crystal; symmetry; system; functional; remark; result; measured
monoclinic MgGa4O7; C2/c, no. 15; -; r²SCAN; -; "electronic contribution to the dielectric constant 3.22; ionic dielectric constant 10.3; optical refractive index 1.79; birefringence Δn 0.048; below-gap reflectance 0.081; electronic polarizability αe 14.9 Å³ per formula unit"; -
SrLa2Se4; I-42d; -; r²SCAN and r²SCAN+rVV10; -; "electronic contribution to the dielectric constant 7.43; ionic dielectric constant 11.2; optical refractive index 2.73; birefringence Δn 0.014; below-gap reflectance 0.215; electronic polarizability αe 30.9 Å³ per formula unit"; -
monoclinic Fe2Ti2O7; C2/m, no. 12; -; HSE06; -; "electronic contribution to the dielectric constant 4.75; optical refractive index 2.18; birefringence Δn 0.130; below-gap reflectance 0.138; electronic polarizability αe 17.9 Å³ per formula unit"; -
Sr3InRhO6; R-3c; -; HSE06; -; "electronic contribution to the dielectric constant 4.19; optical refractive index 2.05; birefringence Δn 0.205; below-gap reflectance 0.118; electronic polarizability αe 18.8 Å³ per formula unit"; -
orthorhombic Ca3Ti2O7; Cmcm, no. 63; -; r²SCAN; has imaginary modes; "electronic contribution to the dielectric constant 4.92; optical refractive index 2.22; birefringence Δn 0.048; below-gap reflectance 0.143; electronic polarizability αe 19.3 Å³ per formula unit; highest polar LO phonon frequency 828 1/cm"; Ca3Ti2O7 (Cmc21): refractive index 2.16 (at 589 nm, least principal value)
Rb2PrCl5; Pnma; -; HSE06; -; "electronic contribution to the dielectric constant 2.78; optical refractive index 1.67; birefringence Δn 0.030; below-gap reflectance 0.062; electronic polarizability αe 20.8 Å³ per formula unit"; -
monoclinic CsCr5Se8; C2/m, no. 12; -; HSE06; -; "electronic contribution to the dielectric constant 9.82; optical refractive index 3.13; birefringence Δn 0.418; below-gap reflectance 0.267; electronic polarizability αe 55.9 Å³ per formula unit"; -
orthorhombic GaTa2F11; Ibam, no. 72; -; r²SCAN; has imaginary modes; "electronic contribution to the dielectric constant 2.36; optical refractive index 1.54; birefringence Δn 0.040; below-gap reflectance 0.045; electronic polarizability αe 17.6 Å³ per formula unit; highest polar LO phonon frequency 701 1/cm"; -
rhombohedral K2MnNb6Cl18; R-3, no. 148; -; HSE06; -; "electronic contribution to the dielectric constant 4.41; optical refractive index 2.10; birefringence Δn 0.007; below-gap reflectance 0.126; electronic polarizability αe 79.2 Å³ per formula unit"; -
Cd3PCl3; P-3m1; -; r²SCAN and r²SCAN+rVV10; -; "electronic contribution to the dielectric constant 4.47; ionic dielectric constant 6.42; optical refractive index 2.11; birefringence Δn 0.079; below-gap reflectance 0.128; electronic polarizability αe 22.9 Å³ per formula unit"; -
Li2SrTa2O7; Cmcm; -; r²SCAN; -; "electronic contribution to the dielectric constant 4.23; ionic dielectric constant 44.1; optical refractive index 2.06; birefringence Δn 0.079; below-gap reflectance 0.120; electronic polarizability αe 17.5 Å³ per formula unit"; -
tetragonal Li2CaHfF8; I-4, no. 82; -; HSE06; -; "electronic contribution to the dielectric constant 2.17; optical refractive index 1.47; birefringence Δn 0.019; below-gap reflectance 0.036; electronic polarizability αe 9.09 Å³ per formula unit"; -
hexagonal La3CuSiSe7; P6_3, no. 173; -; r²SCAN and r²SCAN+rVV10; -; "electronic contribution to the dielectric constant 7.57; ionic dielectric constant 7.30; optical refractive index 2.75; birefringence Δn 0.061; below-gap reflectance 0.218; electronic polarizability αe 49.7 Å³ per formula unit"; -
Co4Ta2O9; P-3c1; -; r²SCAN+U and HSE06; -; "electronic contribution to the dielectric constant 4.49; ionic dielectric constant 11.2; optical refractive index 2.12; birefringence Δn 0.075; below-gap reflectance 0.129; electronic polarizability αe 21.1 Å³ per formula unit"; -
trigonal SrCd2P2; P-3m1, no. 164; -; r²SCAN; -; "electronic contribution to the dielectric constant 9.64; ionic dielectric constant 8.76; optical refractive index 3.11; birefringence Δn 0.160; below-gap reflectance 0.263; electronic polarizability αe 21.3 Å³ per formula unit"; -
6H-BaTcO3; -; -; r²SCAN and HSE06; -; "electronic contribution to the dielectric constant 6.05; ionic dielectric constant 13.8; optical refractive index 2.46; birefringence Δn 0.187; below-gap reflectance 0.178; electronic polarizability αe 10.2 Å³ per formula unit"; -
monoclinic Lu(SeO3)F; P2_1/m, no. 11; -; HSE06; -; "electronic contribution to the dielectric constant 2.77; optical refractive index 1.67; birefringence Δn 0.214; below-gap reflectance 0.062; electronic polarizability αe 8.50 Å³ per formula unit"; -
tetragonal GaTiSbO6; P4_2nm, no. 102; -; r²SCAN; -; "electronic contribution to the dielectric constant 4.92; ionic dielectric constant 18.1; optical refractive index 2.22; birefringence Δn 0.148; below-gap reflectance 0.143; electronic polarizability αe 13.0 Å³ per formula unit"; -
tetragonal vanadium dioxide (VO2); I4/m, no. 87; -; r²SCAN+U and HSE06; -; "electronic contribution to the dielectric constant 5.25; ionic dielectric constant 26.9; optical refractive index 2.29; birefringence Δn 0.091; below-gap reflectance 0.154; electronic polarizability αe 5.05 Å³ per formula unit"; VO2 (P21/c): electronic permittivity 9.7, refractive index 2.51 (at 630 nm)
beta-sodium disulfide; -; -; HSE06; -; "electronic contribution to the dielectric constant 3.52; optical refractive index 1.88; birefringence Δn 0.314; below-gap reflectance 0.093; electronic polarizability αe 9.58 Å³ per formula unit"; -
gamma(H)-Bi2MoO6; -; at the r2SCAN+rVV10 geometry; r²SCAN; -; electronic contribution to the dielectric constant 5.22; -
Ba6Mo3O14; P3; -; HSE06; -; "electronic contribution to the dielectric constant 3.52; optical refractive index 1.88; birefringence Δn 0.017; below-gap reflectance 0.093; electronic polarizability αe 45.8 Å³ per formula unit"; -
orthorhombic YAgHfS4; Imma, no. 74; -; HSE06; -; "electronic contribution to the dielectric constant 6.23; optical refractive index 2.50; birefringence Δn 0.087; below-gap reflectance 0.183; electronic polarizability αe 24.9 Å³ per formula unit"; -
monoclinic LiCrSi2O6; C2/c, no. 15; -; r²SCAN+U and HSE06; -; "electronic contribution to the dielectric constant 3.11; ionic dielectric constant 4.91; optical refractive index 1.76; birefringence Δn 0.011; below-gap reflectance 0.076; electronic polarizability αe 10.1 Å³ per formula unit"; -